DFT results

Within r2SCAN+rVV10, lanthanum bismuth selenide (LaBiSe) [No. 129] is found to have a La-5d N(EF) per eV per La atom of 0.024, a La-4f N(EF) per eV per La atom of 0.009, a Bi-6s N(EF) per eV per Bi atom of 0.013, a Bi-6p N(EF) per eV per Bi atom of 0.12 and a Se-4p N(EF) per eV per Se atom of 0.005.
Within DFT (r2SCAN), beta-Sr2GeN2 is found to have a Sr-4d N(EF) per eV per Sr atom of 0.026, a Ge-4s N(EF) per eV per Ge atom of 0.016, a Ge-4p N(EF) per eV per Ge atom of 0.057 and a N-2p N(EF) per eV per N atom of 0.050.
Within DFT (r2SCAN), the V-Pd-Ga compound V6PdGa [No. 200] is found to have a V-3d N(EF) per eV per V atom of 1.15, a Pd-4d N(EF) per eV per Pd atom of 0.33, a Ga-4s N(EF) per eV per Ga atom of 0.025 and a Ga-4p N(EF) per eV per Ga atom of 0.24.
the Sr-Ca-Mg compound SrCa2Mg [No. 99] was studied in DFT (r2SCAN), where its Sr-4d N(EF) per eV per Sr atom equals 1.21 and its Ca-3d N(EF) per eV per Ca atom equals 0.78.
Within DFT (r2SCAN), Hf4AlAsN2 [P-6m2] is found to have a Hf-5d N(EF) per eV per Hf atom of 0.45, an Al-3p N(EF) per eV per Al atom of 0.23, an As-4s N(EF) per eV per As atom of 0.013, an As-4p N(EF) per eV per As atom of 0.071 and a N-2p N(EF) per eV per N atom of 0.059.
Within DFT (r2SCAN), Sr2Pd2Si [C2/c] is found to have a Sr-4d N(EF) per eV per Sr atom of 0.45, a Pd-4d N(EF) per eV per Pd atom of 0.24 and a Si-3p N(EF) per eV per Si atom of 0.82.
ZrSnTe [I4/mmm] was studied in DFT (r2SCAN), where its Zr-4d N(EF) per eV per Zr atom equals 1.09, its Sn-5s N(EF) per eV per Sn atom equals 0.032, its Sn-5p N(EF) per eV per Sn atom equals 0.17, its Te-5s N(EF) per eV per Te atom equals 0.013 and its Te-5p N(EF) per eV per Te atom equals 0.059.
Within DFT (r2SCAN), calcium iridium gallium phosphide (CaIr2GaP) [No. 129] is found to have a Ca-3d N(EF) per eV per Ca atom of 0.27, an Ir-5d N(EF) per eV per Ir atom of 0.38, a Ga-4s N(EF) per eV per Ga atom of 0.046, a Ga-4p N(EF) per eV per Ga atom of 0.43 and a P-3p N(EF) per eV per P atom of 0.24.
thallium manganese uranium sulfide (TlMnUS3) [No. 63] was studied in DFT (r2SCAN), where its Tl-6s N(EF) per eV per Tl atom equals 0.002, its Tl-6p N(EF) per eV per Tl atom equals 0.015, its Mn-3d N(EF) per eV per Mn atom equals 0.17, its U-6d N(EF) per eV per U atom equals 0.14, its U-5f N(EF) per eV per U atom equals 0.85 and its S-3p N(EF) per eV per S atom equals 0.027.
LaAgAl [P-62m] was studied in DFT (r2SCAN), where its La-5d N(EF) per eV per La atom equals 1.11, its La-4f N(EF) per eV per La atom equals 0.083, its Ag-4d N(EF) per eV per Ag atom equals 0.056 and its Al-3p N(EF) per eV per Al atom equals 0.44.
Within DFT (r2SCAN), Pd4CuZn8 [Pmm2] is found to have a Pd-4d N(EF) per eV per Pd atom of 0.16, a Cu-3d N(EF) per eV per Cu atom of 0.069 and a Zn-3d N(EF) per eV per Zn atom of 0.006.
Within DFT (r2SCAN), the La-Pd-Hg compound LaPdHg [No. 189] is found to have a La-5d N(EF) per eV per La atom of 1.10, a La-4f N(EF) per eV per La atom of 0.15, a Pd-4d N(EF) per eV per Pd atom of 0.13 and a Hg-5d N(EF) per eV per Hg atom of 0.019.
thallium manganese oxide (Tl2Mn3O8) [No. 12] was studied in r2SCAN+U, where its Tl-6s N(EF) per eV per Tl atom equals 0.062, its Tl-6p N(EF) per eV per Tl atom equals 0.010, its Mn-3d N(EF) per eV per Mn atom equals 0.18 and its O-2p N(EF) per eV per O atom equals 0.057.
Within DFT (r2SCAN), the Ca-Ga-Al compound Ca2Ga6Al [No. 164] is found to have a Ca-3d N(EF) per eV per Ca atom of 0.31, a Ga-4s N(EF) per eV per Ga atom of 0.067, a Ga-4p N(EF) per eV per Ga atom of 0.27 and an Al-3p N(EF) per eV per Al atom of 0.13.
Within DFT (r2SCAN), the Ta-Ir compound Ta7Ir6 [No. 166] is found to have a Ta-5d N(EF) per eV per Ta atom of 0.90 and an Ir-5d N(EF) per eV per Ir atom of 0.51.
Within DFT (r2SCAN), chromium cobalt phosphide (Cr3CoP4) [No. 6] is found to have a Cr-3d N(EF) per eV per Cr atom of 0.66, a Co-3d N(EF) per eV per Co atom of 0.53 and a P-3p N(EF) per eV per P atom of 0.16.
Within r2SCAN+rVV10, lanthanum europium telluride (LaEuTe4) [No. 99] is found to have a La-5d N(EF) per eV per La atom of 0.070, a La-4f N(EF) per eV per La atom of 0.048, a Eu-5d N(EF) per eV per Eu atom of 0.10, a Eu-4f N(EF) per eV per Eu atom of 2.70, a Te-5s N(EF) per eV per Te atom of 0.013 and a Te-5p N(EF) per eV per Te atom of 0.33.
Within DFT (r2SCAN), the Mg-Hf-Al compound Mg2HfAl5 [No. 139] is found to have a Hf-5d N(EF) per eV per Hf atom of 0.57 and an Al-3p N(EF) per eV per Al atom of 0.25.
Within DFT (r2SCAN), the Ti-Pd-Zn compound TiPd4Zn3 [No. 139] is found to have a Ti-3d N(EF) per eV per Ti atom of 0.94, a Pd-4d N(EF) per eV per Pd atom of 0.13 and a Zn-3d N(EF) per eV per Zn atom of 0.004.
iron tantalum selenide (FeTa2Se5) [No. 63] was studied in r2SCAN+rVV10, where its Fe-3d N(EF) per eV per Fe atom equals 0.14, its Ta-5d N(EF) per eV per Ta atom equals 0.13 and its Se-4p N(EF) per eV per Se atom equals 0.052.
Within DFT (r2SCAN), the Ti-Nb-Al compound Ti2Nb3Al4 [No. 12] is found to have a Ti-3d N(EF) per eV per Ti atom of 0.95, a Nb-4d N(EF) per eV per Nb atom of 0.60 and an Al-3p N(EF) per eV per Al atom of 0.17.
ordered Mg0.5Zn2.5Ga4 [No. 82] was studied in DFT (r2SCAN), where its Zn-3d N(EF) per eV per Zn atom equals 0.005, its Ga-4s N(EF) per eV per Ga atom equals 0.054 and its Ga-4p N(EF) per eV per Ga atom equals 0.15.
LaCu10Ag [Pmmm] was studied in DFT (r2SCAN), where its La-5d N(EF) per eV per La atom equals 0.76, its La-4f N(EF) per eV per La atom equals 0.072, its Cu-3d N(EF) per eV per Cu atom equals 0.082 and its Ag-4d N(EF) per eV per Ag atom equals 0.023.
ordered LiMg0.25Cd0.75 [No. 115] was studied in DFT (r2SCAN), where its Cd-4d N(EF) per eV per Cd atom equals 0.004.
U2SbN2 [I4/mmm] was studied in DFT (r2SCAN), where its U-6d N(EF) per eV per U atom equals 0.096, its U-5f N(EF) per eV per U atom equals 0.98, its Sb-5s N(EF) per eV per Sb atom equals 0.004, its Sb-5p N(EF) per eV per Sb atom equals 0.13 and its N-2p N(EF) per eV per N atom equals 0.019.
EuZn2As2 [P-3m1] was studied in DFT (r2SCAN), where its Eu-5d N(EF) per eV per Eu atom equals 0.094, its Eu-4f N(EF) per eV per Eu atom equals 0.22, its Zn-3d N(EF) per eV per Zn atom equals 0.002, its As-4s N(EF) per eV per As atom equals 0.004 and its As-4p N(EF) per eV per As atom equals 0.038.
nickel aluminum selenide (Ni5AlSe8) [No. 216] was studied in DFT (r2SCAN), where its Al-3p N(EF) per eV per Al atom equals 0.031, its Ni-3d N(EF) per eV per Ni atom equals 0.41 and its Se-4p N(EF) per eV per Se atom equals 0.32.
the Zr-Fe-Ir compound Zr2FeIr [No. 123] was studied in DFT (r2SCAN), where its Zr-4d N(EF) per eV per Zr atom equals 0.44, its Fe-3d N(EF) per eV per Fe atom equals 0.39 and its Ir-5d N(EF) per eV per Ir atom equals 0.50.
Within DFT (r2SCAN), W12SiB6 [No. 204] is found to have a W-5d N(EF) per eV per W atom of 0.60, a Si-3p N(EF) per eV per Si atom of 0.018 and a B-2p N(EF) per eV per B atom of 0.099.
the Sr-Mg-Ag compound Sr3Mg7Ag4 [No. 12] was studied in DFT (r2SCAN), where its Sr-4d N(EF) per eV per Sr atom equals 0.87 and its Ag-4d N(EF) per eV per Ag atom equals 0.028.
the Ti-Pd-In compound TiPdIn [No. 194] was studied in DFT (r2SCAN), where its Ti-3d N(EF) per eV per Ti atom equals 1.21, its Pd-4d N(EF) per eV per Pd atom equals 0.20, its In-5s N(EF) per eV per In atom equals 0.029 and its In-5p N(EF) per eV per In atom equals 0.29.
the Yb-Ni-Sn compound Yb7Ni4Sn13 [No. 83] was studied in DFT (r2SCAN), where its Yb-5d N(EF) per eV per Yb atom equals 0.36, its Yb-4f N(EF) per eV per Yb atom equals 1.17, its Ni-3d N(EF) per eV per Ni atom equals 0.42, its Sn-5s N(EF) per eV per Sn atom equals 0.041 and its Sn-5p N(EF) per eV per Sn atom equals 0.29.